Computed values

At the DFT-r2SCAN level, Ni9ZnBi2 (space group P4/mmm) (remark: another spin order may be lower) shows a net magnetic moment of 0.98 μB per formula unit.
At the OFR2 level, MgMnO2 (space group P4/mmm) (remark: not the ground state) shows a total spin moment of 4.89 μB/formula unit.
At the RPBE level, cubic gadolinium oxide shows a magnetic moment of 0.00 μB/formula unit.
At the DFT (LDA) level, ScVO2Se2 (space group P-6m2) (remark: doubtful) shows a net moment m per formula unit of 0.00 Bohr magnetons.